Computed values

When Ir1 Ni6 Pd1 [P4/mmm, no. 123] is calculated with r2SCAN, the interband contribution to ε2 at 3 eV is 12 and the interband contribution to ε2 at 5 eV is 4.7.
When Al1 La1 Pd4 Sc2 [R-3m, no. 166] is calculated with r2SCAN, the interband contribution to ε2 at 3 eV is 8.7 and the interband contribution to ε2 at 5 eV is 8.6.
When Mg2 Zn11 [Pm-3, no. 200] is calculated with r2SCAN, the interband contribution to ε2 at 0.5 eV is 110, the interband contribution to ε2 at 0.75 eV is 88, the interband contribution to ε2 at 1 eV is 62, the interband contribution to ε2 at 1.25 eV is 52, the interband contribution to ε2 at 1.5 eV is 54 and the interband contribution to ε2 at 2 eV is 53.
We ran r2SCAN on Ga2 Ir1 Sc3 [P4/mmm, no. 123] and found that its interband contribution to ε2 at 0.5 eV is 20, its interband contribution to ε2 at 0.75 eV is 24, its interband contribution to ε2 at 1 eV is 24, its interband contribution to ε2 at 1.25 eV is 30, its interband contribution to ε2 at 1.5 eV is 37 and its interband contribution to ε2 at 2 eV is 24.
When Cr3 Hf2 Si1 [P63/mmc, no. 194] is calculated with r2SCAN, the interband contribution to ε2 at 3 eV is 18 and the interband contribution to ε2 at 5 eV is 8.7.
When Ba5Al5Bi [P-6m2] is calculated with r2SCAN, the interband contribution to ε2 at 0.5 eV is 23, the interband contribution to ε2 at 0.75 eV is 14, the interband contribution to ε2 at 1 eV is 26, the interband contribution to ε2 at 1.25 eV is 27, the interband contribution to ε2 at 1.5 eV is 29 and the interband contribution to ε2 at 2 eV is 17.
We ran r2SCAN on Ga2 Sc2 Zn3 [C2/m, no. 12] and found that its interband contribution to ε2 at 3 eV is 16 and its interband contribution to ε2 at 5 eV is 11.
When Co1 Ge1 Sc1 [P4/nmm, no. 129] is calculated with r2SCAN, the interband contribution to ε2 at 0.5 eV is 27, the interband contribution to ε2 at 0.75 eV is 33, the interband contribution to ε2 at 1 eV is 30, the interband contribution to ε2 at 1.25 eV is 25, the interband contribution to ε2 at 1.5 eV is 22 and the interband contribution to ε2 at 2 eV is 15.
We ran r2SCAN+rVV10 on Cu1 Se4 Te1 [P2/c, no. 13] and found that its interband contribution to ε2 at 0.5 eV is 28, its interband contribution to ε2 at 0.75 eV is 15, its interband contribution to ε2 at 1 eV is 9.5, its interband contribution to ε2 at 1.25 eV is 16, its interband contribution to ε2 at 1.5 eV is 18 and its interband contribution to ε2 at 2 eV is 18.
We ran r2SCAN on Ru2 Zn1 Zr1 [P4/mmm, no. 123] and found that its interband contribution to ε2 at 0.5 eV is 65, its interband contribution to ε2 at 0.75 eV is 49, its interband contribution to ε2 at 1 eV is 34, its interband contribution to ε2 at 1.25 eV is 23, its interband contribution to ε2 at 1.5 eV is 16 and its interband contribution to ε2 at 2 eV is 9.3.
We ran r2SCAN on Sc4Mg3Cu [P4/mmm] and found that its interband contribution to ε2 at 3 eV is 7.4 and its interband contribution to ε2 at 5 eV is 8.0.
When Ag1 Cu1 Y2 [P4/mmm, no. 123] is calculated with r2SCAN, the interband contribution to ε2 at 3 eV is 5.7 and the interband contribution to ε2 at 5 eV is 6.6.